Calculated properties

| formula | symmetry | case | functional | remark | result |
|---|---|---|---|---|---|
| Ta3Ni2Si | Fd-3m | - | r²SCAN | - | mean Bader charge (Ta) 0.66 e; mean Bader charge (Ni) -0.79 e; mean Bader charge (Si) -0.39 e |
| amorphous Bi40Nb19Te41 oxide | - | - | r2SCAN with HSE06's shift | a learned potential made the glass | computed Tauc gap 3.378 eV; refractive index at 633 nm 2.245 |
| SrMg5Sb4 | P-3m1 | evaluated at temperature T = 300 K | r2SCAN+rVV10 | - | median free path (heat carriers) 9.4 nm; median speed (heat carriers) 1.9 km/s; median lifetime (heat carriers) 5.0 ps |
| Au2SiSe3 | Cmc21 | - | r²SCAN | - | volume 26.9 Å³ per atom |
| Nb2MoSe2S4 | Cm | - | r2SCAN+rVV10 | - | net moment 0.00 μB per atom |
| K3HgNp2O9 | P-3m1 | - | HSE | - | sizes of the largest moments within atomic spheres (Np) 0.98 μB |
| Y7Ru2Te2 | Imm2 | (001) surface, ending in Te over Y2Te and, on the other side, ending in 2 Y over Y | r²SCAN | - | mean surface energy 0.88 J/m²; mean tensile surface stress averaged over directions 1.8 N/m |
| Ba6PtAg(101) surface | C2 | - | r²SCAN | - | surface energy 0.38 J/m² |
| MgCu2Se2 | R-3m | - | r²SCAN | - | lowest optical phonon at the zone centre (negative if imaginary) 67.81 cm⁻¹ |
| NbIr3Ga2 | P4/mmm | 193Ir Mössbauer spectroscopy | r²SCAN | - | mean isomer shift against Ir metal -0.27 mm/s |
| 2H-WSe2 | P63/mmc | N on Se's site next to a vacancy of W | r²SCAN | N_Se–v_W(0) is lower with its parts further apart | binding energy (positive if they attract) (N_Se(0) + v_W(0) → N_Se–v_W(0)) -0.24 eV |
| SrHf4(AsO4)6 | R-3 | - | r²SCAN | - | hydrostatic bulk modulus 47.2 GPa |
| RhPd6Zn5 | Cmmm | - | r²SCAN | - | interband ε2 (0.5 eV) 77; interband ε2 (0.75 eV) 52; interband ε2 (1 eV) 51; interband ε2 (1.25 eV) 43; interband ε2 (1.5 eV) 31; interband ε2 (2 eV) 19 |
| Ca2Ga2O2Se3 | P-3m1 | - | r2SCAN+rVV10 | - | rms displacement at 298 K (Se, c) 0.104 Å; rms displacement at 298 K (Se, perpendicular to c) 0.091 Å |
| Rb3KAu3Br | R-3m | carriers: holes | a model fitted to full electron-phonon transport (PBEsol, on bands fitted to HSE06's) | - | best power factor with holes, as a mean over directions, by a model fitted to full matrix elements 2.9 μW/(cm K²) |
| Mn5Fe4Sb2Se5(001) surface | I4/mmm | - | r²SCAN | - | surface energy 0.28 J/m² |